DFT results

DFT-PBEsol gives indium antimonide a unit cell volume of 274.3 Å³, a number of formula units Z of 4 and a volume per atom of 34.29 Å³.
PET-MAD-S 1.6 (machine-learned potential) predicts that C6GeSi5 in P3m1, No. 156 has a unit cell volume (Z = 1) of 131.3 Å³.
DFT-PBEsol gives ordered Ag2CdSiSe0.5S3.5 in Pm, No. 6 a unit cell volume of 350.2 Å³, a number of atoms in the cell of 16 and a volume per atom of 21.89 Å³.
r2SCAN+U gives Mn2(PO4)3 in R-3 a unit cell volume (hexagonal axes, Z = 6) of 1214 Å³.
PET-OMat-S (machine-learned potential) gives Ga2AlBP4 in P3m1 a unit cell volume (8 atoms) of 148.2 Å³.
DFT-PBEsol predicts that Hf2Mo2CN in Cmmm, No. 65 has a unit cell volume (Z = 2) of 165.0 Å³.
r2SCAN+D3(BJ) gives CdI2-type magnesium iodide a unit cell volume of 102.9 Å³ and a number of atoms in the cell of 3.
r2SCANh gives ordered NaZnAs0.5P0.5 in P4mm, No. 99 a unit cell volume of 116.3 Å³ and a number of atoms in the cell of 6.